Simulation summary

According to PBEsol, BiInNb5Ta (#25) has a volume of 18.5 Å³/atom.
According to r²SCAN, AgAu2Sr5 (#140) has a volume of 34.4 Å³/atom.
According to r²SCAN, Ca2Na3O6Os (#12) has a volume of 12.6 Å³/atom.
At the r²SCAN level, Al4BaOs4 (#129) shows a volume of 17.4 Å³/atom.